First-principles data

r2SCAN run on Ti₂Ni₂GaBi [I4̄2d], for T = 600 K finished: cubic force at classical thermal amplitudes (% of harmonic) = 20, four-phonon share of heat-carrying phonon scattering in per cent = 5, 100 × κ_C/(κ_P + κ_C) = 5
DD-RSH-CAM run on Al17O21N3 [P1], O vacancy, site 1a at 0.84 0.58 0.82 (remark: further charges may be stable) finished: double donor level (2+/+) above E_v = 3.40 eV, double donor level (2+/+) below E_c = 4.13 eV, donor level (+/0) above E_v = 3.87 eV, donor level (+/0) below E_c = 3.66 eV
r²SCAN+rVV10 run on Sb₂SiS₅ [P1̄] finished: mass density = 3.49 g/cm3, energy relative to the most stable decomposition products = 32 meV atom⁻¹, cohesive energy (E_coh) = 3.67 eV per atom
HSE06 run on NaSrFeF₆ [P2₁2₁2₁] finished: calculated VBM–CBM gap = 5.34 eV